{"compound": "Li31Zr16N31", "space_group": "Cm", "method": "r2SCAN", "unit cell volume (156 atoms) [Å³]": 1622}
{"compound": "Hf1 Nb1 Sn1", "space_group": "#139", "method": "PBEsol", "unit cell volume (12 atoms) [Å³]": 244.3}
{"compound": "Ir1 La2 Y1", "space_group": "#62", "method": "r2SCAN", "unit cell volume [Å³]": 486.4, "number of atoms in the cell": 16}
{"compound": "Cd3 F8 Sr1", "space_group": "#221", "method": "PBEsol", "unit cell volume (12 atoms) [Å³]": 165.4, "volume per atom [Å³]": 13.79}
{"compound": "Li2CuScO4", "space_group": "I-4m2", "method": "r2SCAN", "unit cell volume (16 atoms) [Å³]": 146.6}
{"compound": "NaMg(SO4)F·2H2O", "space_group": "P21/m", "method": "HSE06", "unit cell volume [Å³]": 277.5, "number of formula units Z": 2, "volume per atom [Å³]": 9.910}
{"compound": "Al4 As4 In1 Sb1", "space_group": "#160", "method": "PBEsol", "unit cell volume (hexagonal axes, 30 atoms) [Å³]": 751.5}
{"compound": "F3 Li7 O6 V2", "space_group": "#12", "method": "r2SCAN+U", "unit cell volume (36 atoms) [Å³]": 301.7}
{"compound": "Cu1 La2 Li1 Si2", "space_group": "#187", "method": "LDA", "unit cell volume (6 atoms) [Å³]": 125.4}
{"compound": "Cs9AlO4", "space_group": "I4/mcm", "method": "r2SCAN+rVV10", "unit cell volume (56 atoms) [Å³]": 2961, "volume per atom [Å³]": 52.88}
{"compound": "Al2 Ga3 In1 Sb6", "space_group": "#21", "method": "PET-OMAD-S+D3(BJ) (machine-learned potential)", "unit cell volume (Z = 2) [Å³]": 687.3}
{"compound": "CdIn4Sb4S", "space_group": "R3m", "method": "r2SCAN+rVV10", "unit cell volume (hexagonal axes, Z = 3) [Å³]": 985.8}